Simulation summary

Task: estimate the HSE06 result for Sr6La2Al4O15 (C2).
Answer: cell volume V 827.3 Å³ and number of atoms in the cell 54

Task: estimate the PET-OMat-S (machine-learned potential) result for MgSn₂Zn₃S₃Se₃ (P31m, #157).
Answer: volume of the conventional unit cell 313.8 Å³, number of formula units Z 1 and volume per atom 26.15 Å³

Q: What does PET-MAD-S 1.6+D3(BJ) (machine-learned potential) give for ordered W₀.₅Mo₀.₅SSe (Cm, #8)?
A: The unit cell volume is 463.6 Å³ and the number of atoms in the cell is 24.

Q: What does PBEsol give for Mn₂FeGe (P4/mmm, #123)?
A: The volume of the conventional unit cell is 46.52 Å³, the number of atoms in the cell is 4 and the volume per atom is 11.63 Å³.

Q: What does rev-vdW-DF2 give for Nb₂TiMo (Cmm2, #35)?
A: The volume of the unit cell is 135.1 Å³ and the number of formula units Z is 2.

Task: estimate the PET-OMat-S (machine-learned potential) result for Ag₃Sn₄ (P3̄m1, #164).
Answer: volume of the unit cell (7 atoms) 175.1 Å³ and volume per atom 25.02 Å³

Task: estimate the PBE result for Gd₂CCl₂ (P3̄m1, #164).
Answer: volume of the conventional unit cell (5 atoms) 125.9 Å³ and volume per atom 25.18 Å³

Q: What does PBE give for Co₅Cu (P6̄m2, #187)?
A: The conventional cell volume (6 atoms) is 66.11 Å³.

Q: What does PBEsol+U give for titanium orthosilicate (F4̄3m, #216)?
A: The conventional cell volume is 493.3 Å³, the number of formula units Z is 4 and the volume per atom is 20.55 Å³.

Q: What does r2SCAN give for ZrNbN₂ (Imma, #74)?
A: The volume of the unit cell (32 atoms) is 363.9 Å³.

Task: estimate the MACE-MPA-0 (machine-learned potential) result for V₄Cr₃Fe (C2, #5).
Answer: unit cell volume 197.6 Å³ and number of formula units Z 2

Q: What does PBEsol give for Na2PbGeSe4 (Cm)?
A: The unit cell volume is 390.2 Å³, the number of formula units Z is 2 and the volume per atom is 24.39 Å³.

Task: estimate the r2SCAN result for PdAg₃ (I4/mmm, #139).
Answer: cell volume (Z = 2) 132.7 Å³

Q: What does PBEsol give for HfNb2WN4 (Pmm2)?
A: The unit cell volume (Z = 1) is 83.98 Å³.

Q: What does SevenNet-0 (machine-learned potential) give for TaRu₃O₈ (R3̄, #148)?
A: The volume of the conventional unit cell (hexagonal axes) is 367.1 Å³ and the number of atoms in the cell is 36.

Task: estimate the r2SCAN result for Th3PbC2 (P63/mmc).
Answer: volume of the unit cell (Z = 2) 284.6 Å³

Q: What does PBE+D3 give for Li₅AlTe₄ (P2₁/m, #11)?
A: The cell volume is 458.6 Å³, the number of atoms in the cell is 20 and the volume per atom is 22.93 Å³.

Task: estimate the PET-OMAD-S (machine-learned potential) result for HfSnZnN (Cmcm, #63).
Answer: unit cell volume (16 atoms) 284.6 Å³

Q: What does MACE-MPA-0 (machine-learned potential) give for SnGe (P6̄m2, #187)?
A: The unit cell volume is 116.0 Å³ and the number of formula units Z is 2.

Task: estimate the PBEsol result for brownmillerite-type Ca₂Co₂O₅ (Ima2, #46) (remark: not the ground state; doubtful: the cells may be in different spin or electronic states, so their differences needn't come from the stated change).
Answer: unit-cell volume (36 atoms) 409.7 Å³

Q: What does PET-MAD-S 1.6 (machine-learned potential) give for BaMgAu2Al2 (P-3m1)?
A: The conventional cell volume is 138.2 Å³ and the number of formula units Z is 1.

Q: What does PBEsol give for TlInTi2O7 (C2)?
A: The volume of the unit cell (Z = 2) is 309.8 Å³ and the volume per atom is 14.08 Å³.

Q: What does PBEsol give for Pd₅AgSe (P4/mmm, #123)?
A: The volume of the unit cell (7 atoms) is 110.1 Å³.

Task: estimate the r2SCAN result for ellisite (Tl₃AsS₃).
Answer: cell volume (hexagonal axes, 21 atoms) 579.4 Å³